crystal & symmetry & theory & cell volume [Å³] & number of formula units Z \\
\hline
Fe$_9$Sn & #12 & r2SCAN & 250.2 & 2 \\